DFT results

When C15 NbCo2 (Fd-3m, no. 227) is calculated with AM05, the spin moment per Nb atom is 0.00 Bohr magnetons and the spin moment per Co atom is 0.00 Bohr magnetons.